First-principles data

Compound	Space group	Method	Conventional cell volume (hexagonal axes, 30 atoms) [Å³]
Na2Nb2O3S3	R3	r2SCAN meta-GGA	499.3